Computed values

According to HSE06, an Al self-interstitial in Al2Se3 (Cc, no. 9) (remark: further charges may be stable) has a transition level below conduction band (+3/+1) of 1.69 eV, a transition level above valence band (+1/-1) of 2.64 eV and a transition level below conduction band (+1/-1) of 0.32 eV. According to r2SCAN, Ni5Ir (C2/m, no. 12) has a net moment of 0.8 μB per atom. At the PBEsol+D3 level, BeZn2CdSeTe3 (Pm, no. 6) shows a volume of 26 Å³ per atom. According to PBEsol, the TiV2Mn(100) surface (Immm, no. 71) (8.8 Å thin film) has a net moment of 0.3 μB per atom. According to r2SCAN, La2Pd4Ga3Sn (P-4m2, no. 115) has a states at Fermi level with spin-orbit coupling of 0.57 per eV per atom. At the HSE06 level, TiTaNbC3 (P4mm) shows a volume of 11 Å³ per atom. At the r2SCAN level, Co2PtNi (I4/mmm) (-3% biaxial strain in the (100) plane, other dimensions held) shows a lowest optical phonon at the zone centre (negative if imaginary) of 167.3 cm⁻¹. According to r2SCAN+U, FrMgVF6 (Imma, no. 74) has a largest spin moment within a sphere of 1.52 μB, a mean spin splitting in the top 1 eV of filled states of 0.001 eV, a mean spin splitting in the bottom 1 eV of empty states of 0.002 eV and a best other order less best altermagnet of 0.0 meV per magnetic atom.